According to r2SCAN+rVV10, a-Hf0.44Y0.35Ti0.21O1.825 (remark: a learned potential made the glass; this method failed its lab check; its conductivities tend to be low) has a Allen-Feldman thermal conductivity (600 K) of 1.01 W/(m K).

At the HSE06 + SOC level, the barium palladium phosphide BaPd2P4 [I4/mmm] shows a undoped Seebeck coefficient (300 K) of 24 μV/K, a undoped Seebeck coefficient (600 K) of 37 μV/K and a undoped Seebeck coefficient (900 K) of 37 μV/K.

At the r2SCAN meta-GGA level, a (10-11)-oriented surface of bismuth cobalt oxide BiCo2O6 [P-31m] shows a work function of 6.42 eV.

According to r2SCAN meta-GGA, Rb2GeF6 [P63mc] has an energy above hull of 0.0 meV/atom, a cohesive energy of 4.19 eV/atom and a density of 4.06 g/cm³.

According to r2SCAN + SOC, the mercury zinc selenide Hg2ZnSe3 [Cc] (remark: The undoped crystal's own electrons and holes change the coefficient by 10 μV/K or more up to 10¹⁹ per cm³ at 300 K, up to 10²⁰ at 600 K and up to 10²⁰ at 900 K, and the second set's often at heavier doping and lower temperature too. Those values, of which some even have their sign reversed, hang on the gap, and on giving electrons and holes the same relaxation time. r2SCAN usually makes a gap too narrow. HSE06 gives these bands a gap of 0.47 eV) has a undoped conductivity over relaxation time (300 K) of 0.38 ×10¹⁸ per Ω m s, a undoped conductivity over relaxation time (600 K) of 1.1 ×10¹⁸ per Ω m s and a undoped conductivity over relaxation time (900 K) of 2.1 ×10¹⁸ per Ω m s.

According to r2SCAN meta-GGA, Cu2O3H3Cl [C2/m] has an effective density of valence states at 300 K of 7.1e+19 per cm³, a distance to the next valence band of its spin of 0.61 eV and a distance to the valence top of the other spin of 0.34 eV.

At the r2SCAN meta-GGA level, Ca2Pd5Cu5 intermetallic [Pmmm] shows a density of 7.94 g/cm³, an energy above competing phases of 15 meV/atom, a cohesive energy of 4.05 eV/atom and a states at Fermi level of 0.32 per eV per atom.

According to r2SCAN+U, ZrTi2O3 [P-62m] has a largest atomic moment of 0.70 μB, a magnetisation of 0.00 T, a size of the spin polarisation at Fermi level of 0.00 % and a lead of parallel spins over the best other order of -44.9 meV per magnetic atom.